Calculated properties

| crystal | space group | system | functional | remark | result | lab value |
|---|---|---|---|---|---|---|
| SnAs₃Te₆ | P2₁/m, no. 11 | - | r2SCAN+rVV10 | - | Sn-5s N(EF) per eV per Sn atom 0.38; Sn-5p N(EF) per eV per Sn atom 0.093; As-4s N(EF) per eV per As atom 0.042; As-4p N(EF) per eV per As atom 0.075; Te-5s N(EF) per eV per Te atom 0.005; Te-5p N(EF) per eV per Te atom 0.32 | - |
| amorphous Mo₇₆W₂₄ | - | - | r2SCAN meta-GGA | a learned potential made the glass | density 11.984 g/cm³; mean coordination number ⟨r⟩ 12.94; mean bond length 2.884 Å; formation energy per atom (E_form) 0.365 eV atom⁻¹ | - |
| zirconium palladium germanide ZrPdGe | Pnma, no. 62 | - | HSE06+SOC | - | intrinsic electrical conductivity divided by the relaxation time at 300 K 19 ×10¹⁸ per Ω m s; intrinsic electrical conductivity divided by the relaxation time at 600 K 23 ×10¹⁸ per Ω m s; intrinsic electrical conductivity divided by the relaxation time at 900 K 28 ×10¹⁸ per Ω m s | - |
| potassium manganese protactinium selenide KMnPaSe₄ | P2₁/m, no. 11 | - | r2SCAN+rVV10 | - | potassium electric field gradient (Vzz) -1.16 ×10²¹ V/m²; EFG asymmetry (K) 0.14; magnitude of the K quadrupole coupling constant 1.70 MHz; max. NQR freq. (K) 0.851 MHz; manganese electric field gradient (Vzz) -3.01 ×10²¹ V/m²; EFG asymmetry (Mn) 0.56 | - |
| lithium magnesium iodide Li₆MgI₈ | Fm3̄m, no. 225 | - | r2SCAN meta-GGA | - | shear modulus μ 12 GPa; modulus of elasticity 30 GPa | - |
| stibnite (diantimony trisulfide) | - | (001) plane strained biaxially by +3% | r2SCAN50 | - | calculated electronic band gap 3.6 eV | unstrained Sb2S3 (Pnma): band gap = 1.62 eV |
| lithium terbium antimonide LiTbSb₂ | P4/nmm, no. 129 | - | r2SCAN meta-GGA | 4f moments left out | magnetization M 0.0 μB/atom | - |
| magnesium tin antimonide MgSnSb₂ | I4̄2d, no. 122 | - | r2SCAN+rVV10 | - | density 4.68 g/cm³; decomposition energy (negative if stable) 22 meV atom⁻¹; cohesive energy per atom 2.91 eV atom⁻¹ | - |
| Y-Pd-Ga compound Y₆Pd₂Ga | Immm, no. 71 | - | r2SCAN meta-GGA | - | ρλ along the worst axis 50.9 ×10⁻¹⁶ Ω m² | - |
| Zr-Ru-Ir-Ga compound Zr₃RuIr₂Ga₃ | P6̄2m, no. 189 | - | r2SCAN meta-GGA | - | wavelength of the dip in R(λ) 700 nm; reflectance at the local minimum of the reflection spectrum 39 % | - |
| TbBi₂O₄Br | P4/mmm, no. 123 | - | r2SCAN meta-GGA | - | rms thermal displacement of Br atoms parallel to c at 298 K 0.129 Å; root-mean-square displacement of bromine perpendicular to the c axis at 298 K 0.118 Å | - |
| Fe-Ir-Ga compound FeIr₃Ga₂ | P4/mmm, no. 123 | - | r2SCAN meta-GGA | - | incompressibility 252 GPa | - |
| bismuth ruthenium telluride BiRuTe | P2₁/c, no. 14 | - | r2SCAN meta-GGA | - | mh at 7° to the (001) plane normal 0.38 mₑ; hole eff. mass (b direction) 0.54 mₑ; effective hole mass along a direction 7° from the a axis 1.1 mₑ | - |
| AlWO4 | Cmmm | - | r2SCAN+U | - | shear modulus μ 130 GPa; modulus of elasticity 331 GPa; Poisson's ratio σ 0.28; density 7.56 g/cm³; bulk modulus of elasticity 248 GPa; AU 1.4 | AlWO4 (C2/m): density = 7.69 g/cm³ (single crystal) |
| lanthanum ruthenium rhodium boride LaRuRhB₂ | F222, no. 22 | - | r2SCAN meta-GGA | - | atomic volume 15 Å^3/atom | - |
| NaRaSc(BO₃)₂ | R3̄, no. 148 | - | r2SCAN meta-GGA | - | mean Na Bader volume 9.4 Å³; mean Ra Bader volume 27.4 Å³; mean Sc Bader volume 8.3 Å³; mean B Bader volume 1.6 Å³; mean O Bader volume 16.0 Å³ | - |
| titanium vanadium ruthenium silicide TiVRu₂Si₄ | P4/mmm, no. 123 | - | PET-OMat-S (machine-learned potential) | - | polycrystalline shear modulus in the Voigt-Reuss-Hill approximation 45.04 GPa; VRH-averaged elastic modulus E 124.8 GPa; second-order elastic constant C11 249.8 GPa; second-order elastic constant C12 140.8 GPa; second-order elastic constant C13 152.9 GPa; second-order elastic constant C33 239.2 GPa | - |
| sphalerite (zinc monosulfide) | - | [110] axis strained uniaxially by +2% | WC | - | calculated electronic band gap 1.9 eV | unstrained ZnS (sphalerite, F-43m): band gap = 3.6 eV |
| La2P3N7 | C2/c | - | r2SCAN meta-GGA | - | band gap pressure coefficient 7.1 meV/GPa; calculated ∂Eg/∂(ln V) -1.16 eV; bulk modulus of elasticity 165 GPa | - |
| ordered Mg₀.₂₅Hg₀.₅Cd₀.₂₅Se | I4̄2m, no. 121 | electron carriers | r2SCAN+SOC | The undoped crystal's own electrons and holes change the coefficient by 10 μV/K or more up to 10¹⁸ per cm³ at 900 K, and the second set's often at heavier doping and lower temperature too. Those values hang on the gap, and on giving electrons and holes the same relaxation time. r2SCAN usually makes a gap too narrow. HSE06 gives these bands a gap of 1.03 eV | Seebeck coefficient at 900 K and a carrier concentration of 1e+18 cm⁻³ -286 μV/K; Seebeck coefficient at 900 K and a carrier concentration of 1e+19 cm⁻³ -159 μV/K | - |
| Zn₂La₂CuAgP₄ | Cm, no. 8 | - | r2SCAN+rVV10 | - | atomic volume 20 Å^3/atom | - |
| zinc indium molybdenum fluoride ZnInMoF₆ | P312, no. 149 | - | HSE06 hybrid DFT | - | calculated direct gap Eg^dir 4.05 eV | - |
| KEuPSe₄ | P2₁/m, no. 11 | - | r2SCAN+rVV10 | - | magnetization M 0.0 μB/atom | - |
| Fm-3m K2S(111) on I4/mmm Ba2PbO4(001) | - | - | r2SCAN+rVV10 with HSE06 band edges | - | band offset VBM(K₂S) − VBM(Ba₂PbO₄) 0.48 eV; band offset CBM(K₂S) − CBM(Ba₂PbO₄) 1.43 eV | - |